Computed values

Formula & Symmetry & Theory & Result \\
\hline
orthorhombic FePd$_5$Pt$_6$ & Cmmm, #65 & r²SCAN & iron site moment 3.57 Bohr magnetons \\
rhombohedral RbCeBe$_2$Cl$_8$ & R-3, #148 & r2SCAN+U & cerium site moment 1.00 Bohr magnetons \\
Y2VO5 & C2/c & r2SCAN+U & vanadium site moment 0.71 Bohr magnetons \\
tetragonal Ti$_3$VPd$_{12}$ & P4/mmm, #123 & r²SCAN & vanadium site moment 1.87 Bohr magnetons \\
monoclinic Sr$_2$VO(AsO$_4$)$_2$ & Cc, #9 & r2SCAN+U & vanadium site moment 0.74 Bohr magnetons \\
orthorhombic ordered Cs$_{0.5}$Li$_{0.5}$AmO$_2$ & Cmcm, #63 & r²SCAN & americium site moment 5.38 Bohr magnetons \\
YSc5In3 & P63/mcm & r²SCAN & yttrium site moment 0.27 Bohr magnetons; indium site moment -0.05 Bohr magnetons \\